When KAuCl4 (I4/mcm, #140) is calculated with LDA, the unit-cell volume (Z = 4) is 619.4 Å³.

We ran SevenNet-l3i5 (machine-learned potential) on Zn2SSe (R3m) and found that its unit-cell volume (hexagonal axes) is 263.0 Å³, its number of formula units Z is 3 and its volume per atom is 21.92 Å³.